wurtzite MgS in P6_3mc, No. 186 / TM / unit cell volume 89.41 Å³ / number of atoms in the cell 4
α'-Sr2SiO4 in Pnma / DFT-r2SCAN / unit cell volume 389.2 Å³ / number of formula units Z 4